Simulation summary

## ScHf5Fe4 (space group P4/mmm, tetragonal)
r2SCAN meta-GGA results
energy above hull: 90 meV/atom
cohesive energy: 5.52 eV/atom
states at Fermi level: 0.36 per eV per atom
unenhanced Sommerfeld coefficient: 8.6 mJ/(mol K²)
density: 11.27 g/cm³
formation energy with spin-orbit coupling: -0.077 eV/atom

## TiMnNiAl (space group F-43m)
r2SCAN meta-GGA results
isochoric heat capacity (50 K): 7.2 J/(mol K)
isochoric heat capacity (100 K): 37.6 J/(mol K)
isochoric heat capacity (200 K): 74.8 J/(mol K)
isochoric heat capacity (298 K): 87.2 J/(mol K)
isochoric heat capacity (600 K): 96.4 J/(mol K)
isochoric heat capacity (1000 K): 98.4 J/(mol K)

## NbW5 (space group C2/m, monoclinic)
PBEsol+DMFT results
electronic heat capacity coefficient γ: 5.970 mJ/(mol K²)

## Ti6Sn5 (space group P63/mmc)
a learned potential, harmonic, on a structure that the potential relaxed and DFT didn't results
ratio of the lowest phonon gap's upper edge to its lower (1 if there is no gap) by a learned potential: 1
zero-point energy by a learned potential: 31.5 meV per atom
vibrational entropy at 298 K by a learned potential: 366 J/(mol K)